{"compound": "tetragonal Zn₃TeN₄", "space_group": "I-42m", "method": "GGA-PBEsol", "lowest zone-center optical phonon frequency (negative if imaginary) [cm⁻¹]": 139.8}
{"compound": "tetragonal HfZnGa₂", "space_group": "P4/mmm", "method": "LDA", "lowest zone-center optical phonon frequency (negative if imaginary) [cm⁻¹]": 121.0}
{"compound": "monoclinic Au₂N₂C₂SO", "space_group": "Pm", "system": "(001) in-plane biaxial strain of +3%, no out-of-plane cell relaxation", "method": "rVV10", "lowest zone-center optical phonon frequency (negative if imaginary) [cm⁻¹]": 40.27}
{"compound": "hexagonal Ti₅Nb", "space_group": "P-62m", "method": "GGA-PBEsol", "lowest zone-center optical phonon frequency (negative if imaginary) [cm⁻¹]": 35.39}